Calculated properties

compound, space group, case, theory, V/N [A^3/atom]
CoGa2VTe6, #194, -, r2SCAN+rVV10, 27
Pd7Al, #139, -, HSE12, 15
NaBaVF6, #149, -0.5% biaxial strain parallel to (0001), SevenNet-l3i5 (machine-learned potential), 17
stannite-type Cu2CdSiTe4, -, -, r2SCAN+rVV10, 28